Boltzmann equation in r²SCAN+U predicts that NiSn(BO3)2 (R-3) (temperature: 300) has a mean width of the phonons, as a share of their frequency, at 300 K by the Boltzmann equation in r2SCAN+U of 0.86 % and a share of the lattice thermal conductivity that is tunnelling between modes at 300 K by the Boltzmann equation in r2SCAN+U of 1.26 %.